DFT results

Q: What does Boltzmann equation in r2SCAN give for Ba3BN3 in P212121 (temperature: 300)?
A: The average phonon broadening relative to mode frequency at 300 K from the BTE with the r2SCAN functional is 23.92 %.

Task: estimate the Boltzmann equation in r2SCAN result for Ca5MnO6 in C2/m (temperature: 300).
Answer: average phonon broadening relative to mode frequency at 300 K from the BTE with the r2SCAN functional 5.77 %